Computed values

Within DFT-r2SCAN, Ru4RhGa5 (space group P4/mmm) is found to have a N(E_F) of 0.70 per eV per atom. Within DFT-r2SCAN, YScZn17 (space group R3m) is found to have an interband ε_2 at 3 eV of 24 and an interband ε_2 at 5 eV of 5.1. Within DD-RSH-CAM, MgAl2SiN4 (space group Pmn21) is found to have a calculated band gap of 6.56 eV. ZnF3 (space group Pm-3m) was studied in DFT-r2SCAN, where its EFG tensor eigenvalue V_zz for Zn equals 0.00 ×10²¹ V/m², its EFG tensor eigenvalue V_zz for F equals 25.3 ×10²¹ V/m² and its F-site field-gradient asymmetry parameter equals 0.00. Within DFT (LDA), SnPt2MoS8 (space group P2/m) (remark: doubtful: it includes the strain energy of another functional's geometry) is found to have a heat of formation of -0.58 eV per atom. rocksalt lanthanum monobismuthide was studied in r2SCAN + SOC (remark: The undoped crystal's own electrons and holes change the coefficient by 10 μV/K or more up to 10²⁰ per cm³ at 300 K, up to 10²⁰ at 600 K and up to 10²¹ at 900 K, and the second set's often at heavier doping and lower temperature too. Those values, of which some even have their sign reversed, hang on the overlap, and on giving electrons and holes the same relaxation time. r2SCAN can close a real gap. HSE06 gives these bands no gap), where its intrinsic electrical conductivity divided by the relaxation time at 300 K equals 54 ×10¹⁸ per Ω m s, its intrinsic electrical conductivity divided by the relaxation time at 600 K equals 55 ×10¹⁸ per Ω m s and its intrinsic electrical conductivity divided by the relaxation time at 900 K equals 59 ×10¹⁸ per Ω m s. Within TPSS, Ni3Ag (space group Pm-3m) (constrained to the Ni3In lattice) is found to have a calculated band gap of 0.00 eV. Fr3Mn2Cl7 (space group I4/mmm) was studied in r2SCAN+U+rVV10, where its average volume of francium atoms by Bader partitioning equals 40.3 Å³, its average volume of manganese atoms by Bader partitioning equals 11.5 Å³ and its average volume of chlorine atoms by Bader partitioning equals 30.2 Å³. the rhombohedral magnesium titanate (0001)/hexagonal potassium arsenide (0001) interface was studied in r2SCAN+rVV10, where its interface separation energy equals 0.98 J/m^2, its minimum interfacial distance equals 2.43 Å and its interfacial dipole equals 0.07 eV. Within DFT-r2SCAN, Ag5Au5Zn2 (space group C2/m) is found to have a magnetic moment of 0.00 Bohr magnetons per atom. double perovskite La2MgIrO6 was studied in DFT-r2SCAN, where its K_0 equals 159 GPa. LiAgZnF4 (space group Imma) was studied in r2SCAN shifted to the HSE06 gap, where its long-wavelength refractive index equals 1.55, its ε_inf equals 2.40, its n at 589 nm equals 1.56, its optical anisotropy Δn in the long-wavelength limit equals 0.010, its Δn at 589 nm equals 0.012 and its Abbe number equals 51. Ca2MgAu3Al4 (space group P-4m2) was studied in DFT-r2SCAN, where its K_0 equals 77 GPa. Within DFT-r2SCAN, Ir5BeGa4 (space group P4/mmm) is found to have a reflectance at 450 nm of 45 %, a reflectance at 550 nm of 46 %, a reflectance at 633 nm of 48 % and a reflectance at 650 nm of 49 %. Ag2CuSn (space group Imm2) was studied in DFT-PBEsol, where its lowest Γ-point phonon frequency excluding acoustic modes (imaginary reported as negative) equals 88.65 cm^-1, its phonon-limited basal-plane resistivity at 300 K equals 8.208 μΩ·cm, its phonon-limited resistivity along the c axis at 300 K equals 13.87 μΩ·cm, its EPC constant λ equals 0.332 and its average distance an electron travels between collisions at 300 K equals 13.31 nm. Within r2SCAN with HSE06 band edges, the point defect Zr_Cu in KCuZrS3 (space group Cmcm) (in the growth environment that most promotes this defect) is found to have an E_f(q = +3, E_F = E_VBM) of -1.28 eV and an E_f(q = +1, E_F = E_VBM) of 0.88 eV. Within DFT-r2SCAN, NaCa2Ga2N2F (space group I4/mmm) (spin-orbit: if heavy) is found to have a phonon-limited resistivity along the most conductive direction at 300 K of 11.12 μΩ·cm, a ρ_max/ρ_min over crystal directions of 2318, a ρ_ph(77 K) from Ziman's formula (r2SCAN, with any SOC correction) of 2.70 μΩ·cm, a (1/ρ)(dρ/dT) of the phonon-limited resistivity at 300 K in r2SCAN with any SOC correction of 0.373 % per K, a τ_Drude (300 K, r2SCAN, SOC-corrected where applicable) of 22.7 fs and a plasma frequency ω_p (r²SCAN, with any spin-orbit correction) of 3.60 eV. KNaPuSe3 (space group P21/m) was studied in r2SCAN+rVV10, where its m(Pu) equals 4.19 Bohr magnetons. Within HSE06 + SOC, electron carriers in AlSiP (space group R3m) is found to have a thermopower S with 1e+18 carriers/cm³ at 300 K of -552 μV K⁻¹, a thermopower S with 1e+19 carriers/cm³ at 300 K of -356 μV K⁻¹, a thermopower S with 1e+20 carriers/cm³ at 300 K of -173 μV K⁻¹ and a thermopower S with 1e+21 carriers/cm³ at 300 K of -44 μV K⁻¹. ThPd6Pb (space group P4/mmm) was studied in DFT-r2SCAN, where its average volume per atom equals 17.7 A^3/atom. Within a photovoltaic cell's simulation (drift-diffusion, with HSE06's gap and AMSET on r2SCAN's bands), KCuS (space group Cmcm) (light: 450, lifetime: 1, gap: HSE06, bands: semilocal) is found to have an optical-to-electrical conversion efficiency under 450 nm laser irradiation of 66.8 %, a V_oc under 450 nm laser irradiation of 2.13 V, a short-circuit current density J_sc normalized to laser irradiance at 450 nm of 354 mA/W and a PV cell fill factor under monochromatic laser light at 450 nm of 89 %. Within DFT-r2SCAN, CoNi5Ir6 (space group Immm) is found to have a magnetic moment of 0.16 Bohr magnetons per atom. Within r2SCAN+D3(BJ)-ATM, Ag2AsPN4 (space group I-4) is found to have a ⟨ε_∞⟩ of 5.978 and a zero-frequency electronic refractive index (directional average) of 2.445. Within r2SCAN + SOC, electrons in Cu2P7 (space group C2/m) (remark: The undoped crystal's own electrons and holes change the coefficient by 10 μV/K or more up to 10¹⁹ per cm³ at 900 K, and the second set's often at heavier doping and lower temperature too. Those values hang on the gap, and on giving electrons and holes the same relaxation time. r2SCAN usually makes a gap too narrow) is found to have a thermopower S with 1e+18 carriers/cm³ at 600 K of -629 μV K⁻¹, a thermopower S with 1e+19 carriers/cm³ at 600 K of -434 μV K⁻¹, a thermopower S with 1e+20 carriers/cm³ at 600 K of -242 μV K⁻¹ and a thermopower S with 1e+21 carriers/cm³ at 600 K of -76 μV K⁻¹.